Calculated properties

Calculations on AuRu(PO₄)₂ in No. 2 with r2SCAN and HSE06 yield a band center of the strongest IR absorption of 965 cm-1, an intensity of the strongest infrared line of 5062 km/mol, a summed IR intensity ΣI_IR of 14582 km/mol and an ωLO,max of 1186 cm-1.
Calculations on BaSi₂O₂N₂ in No. 60 with r²SCAN yield a band center of the strongest IR absorption of 843 cm-1, an intensity of the strongest infrared line of 1496 km/mol, a summed IR intensity ΣI_IR of 6590 km/mol and an ωLO,max of 1087 cm-1.